Calculated properties

formula; symmetry; system; functional; remark; result
rhombohedral In4AuSb5; No. 160; -; DFT (r2SCAN); -; D(E) averaged from about 0.2 eV below to about 0.2 eV above EF 0.400 states/eV per atom
Pd2InF8; C2/m; neutral F vacancy (site 3 of 3), 33-atom cell, from the pure elements; DFT (PBEsol); -; E_form 2.75 eV
ReSeTe; P3m1; on the lattice of CrSeTe; r2SCAN+rVV10; -; net magnetization 0.47 μB/atom
CsHSe; R3m; -; hybrid DFT (HSE06); -; electron effective mass 0.34 m_e
monoclinic Sr2Bi2O2Te3; No. 12; -; r2SCAN + SOC; The undoped crystal's own electrons and holes change the coefficient by 10 μV/K or more up to 10¹⁹ per cm³ at 900 K, and the second set's often at heavier doping and lower temperature too. Those values hang on the gap, and on giving electrons and holes the same relaxation time. r2SCAN usually makes a gap too narrow. HSE06 gives these bands a gap of 0.84 eV; "σ/τ at zero doping and T = 600 K 0.0096 ×10¹⁸ per Ω m s; σ/τ at zero doping and T = 900 K 0.20 ×10¹⁸ per Ω m s"
monoclinic Ba6Y3Cu6Co3O22; No. 10; -; r2SCAN+U; -; "minimum Co–O interatomic distance 1.81 Å; minimum Cu–O interatomic distance 1.92 Å; minimum Y–O interatomic distance 2.36 Å; minimum Ba–O interatomic distance 2.67 Å"
CsTh2As2P; P3m1; -; HSE06 with spin-orbit coupling; -; calculated bandgap 1.13 eV
Ag2CuIn; Pmmm; -; DFT (PBEsol); without LO-TO splitting; highest-frequency Γ mode without LO–TO splitting 176 cm⁻¹
tetragonal Ca2MgAl; No. 123; -; DFT (r2SCAN); -; "reflectivity at 450 nm 58 %; reflectivity at 550 nm 60 %; reflectivity at 633 nm 62 %; reflectivity at 650 nm 62 %"
cubic LaPd4Si12; No. 204; -; DFT (r2SCAN); -; "reflection dip wavelength λ_dip 700 nm; reflectivity at the dip wavelength 50 %"
NiAs-type FeSb; P63/mmc; -; r2SCAN + SOC; -; Fe orbital magnetic moment (spin quantization axis along c) 0.095 μ_B
orthorhombic CrC6O6; No. 62; -; MS2; -; E_f -0.72 eV per atom